Compound, Space group, System, Method, Electron-phonon coupling strength λ, Electron mean free path λ (300 K) [nm], experimental value
Ga, Cmce, +0.5% uniaxial strain along [100], DFT-PBEsol, 0.452, 12.39, "unstrained Ga (Cmce): electron–phonon coupling constant = 0.4 (by McMillan's formula, from Tc and Debye temperature, mu* = 0.1)"
rock-salt LuS, Fm-3m, -, DFT-r2SCAN, 0.894, 3.538, -
B2 MgAu, -, -, DFT-r2SCAN, 0.392, 16.03, -
Au, -, at 8 GPa, DFT-PBEsol, 0.139, 43.73, Au (Fm-3m) at ambient pressure: electron–phonon coupling constant = 0.13 (femtosecond pump-probe reflectivity)
Cu3Au-type NbIr3, -, -, DFT-PBEsol, 0.216, 19.13, -
AlB2-type TaB2, P6/mmm, -1.2% uniaxial strain along [11-20], DFT-PBEsol, 0.849, 6.687, -
B2 MgAg, Pm-3m, at 5 GPa, DFT-PBEsol, 0.196, 29.78, -
AlB2-type ZrB2, -, +0.5% biaxial strain in the (10-10) plane, DFT-PBEsol, 0.116, 49.33, -
beta-brass (ZnCu), Pm-3m, -, DFT-PBEsol, 0.318, 16.58, -
NbMo, Pm-3m, 1 + 1 superlattice, DFT-r2SCAN, 0.288, 15.43, -
Ag, Fm-3m, at 3 GPa, DFT-PBEsol, 0.113, 56.56, Ag (Fm-3m) at ambient pressure: electron–phonon coupling constant = 0.11 (tunnelling)
RhCu, Pmmn, -, DFT-PBEsol, 0.406, 4.334, -